Calculated properties

KNaSeF6 (P21/m, No. 11) by r²SCAN -> volume of the conventional unit cell (Z = 2) 297.2 Å³, volume per atom 16.51 Å³
La3FeC3 (Cmcm) by r²SCAN (remark: doubtful) -> volume of the conventional unit cell 520.1 Å³, number of atoms in the cell 28, volume per atom 18.57 Å³
SnGeSi6 (Cm, No. 8) by HSE -> volume of the conventional unit cell 352.4 Å³, number of atoms in the cell 16, volume per atom 22.02 Å³
Ge5SSe4 (Immm) by PET-MAD-S 1.6 (machine-learned potential) -> volume of the conventional unit cell 438.5 Å³, number of atoms in the cell 20
Na2ThCl6 (P-31m, No. 162) by r²SCAN+rVV10 -> volume of the conventional unit cell 246.0 Å³, number of atoms in the cell 9
NaBaCdAs (P4/nmm, No. 129) by r²SCAN -> volume of the conventional unit cell 242.8 Å³, number of atoms in the cell 8
cubic AlP by r²SCANh -> volume of the conventional unit cell 164.1 Å³, number of atoms in the cell 8, volume per atom 20.51 Å³
SrCd5 (P6/mmm, No. 191) by GGA-PBEsol -> volume of the conventional unit cell (6 atoms) 147.2 Å³